DFT results

Within r2SCAN, NaBC (space group P6₃/mmc) (under biaxial strain of -3% in the (0001) plane) is found to have a volume of 9 Å³/atom.